crystal  case  method  remark  average distance from Sb to its 3 nearest neighbors [Å]
Cd2SbPO6  2D sheet  PBEsol  doubtful  1.916